{"formula": "Ge0.625Pb0.375Se", "sg": "Pnma", "case": "substitutionally disordered alloy", "xc": "hybrid DFT (HSE06)", "theoretical band gap with SOC [eV]": 1.28, "theoretical direct gap E_g^dir [eV]": 1.82}
{"formula": "PbCd2Te3", "sg": "Cc", "xc": "PET-OMat-S (machine-learned potential)", "remark": "doubtful: it relaxed to a cell whose proportions differ from the given one's by over 8%; without LO-TO splitting", "top zone-centre optical mode [cm⁻¹]": 134}
{"formula": "La7AsS5", "sg": "Cmcm", "xc": "r2SCAN+rVV10", "resistivity × MFP, worst axis [×10⁻¹⁶ Ω m²]": 48.1}
{"formula": "NaVO(AsO4)", "sg": "P2_1/c", "xc": "r2SCAN+U", "average Bader volume per Na atom [Å^3]": 8.3, "average Bader volume per V atom [Å^3]": 7.1, "average Bader volume per As atom [Å^3]": 7.5, "average Bader volume per O atom [Å^3]": 14.3}
{"formula": "monoclinic WO3", "sg": "P2_1/c", "xc": "DFT (r2SCAN)", "remark": "no self-trapped carrier was found", "stabilization energy due to electron self-trapping [eV]": 0.00}
{"formula": "AgCuF6", "sg": "R-3", "case": "Cd_Cu, 1/4 substitution", "xc": "DFT (r2SCAN)", "cell spin magnetic moment [Bohr magnetons]": 1}
{"formula": "Ni2PdO4", "sg": "Cmmm", "case": "calculated at 600 K", "xc": "r2SCAN+U", "median heat-carrier MFP [nm]": 18, "median speed of heat-carrying phonons [km/s]": 3.3, "median lifetime of heat-carrying phonons [ps]": 4.7}
{"formula": "Sc2IrGa5", "sg": "I4/mmm", "xc": "DFT (r2SCAN)", "scandium electric field gradient (V_zz) [×10²¹ V/m²]": -2.42, "electric field gradient asymmetry η at the scandium nucleus": 0.07, "modulus of the scandium nuclear quadrupole coupling e²Qq/h [MHz]": 12.9, "highest-frequency Sc NQR line [MHz]": 2.76}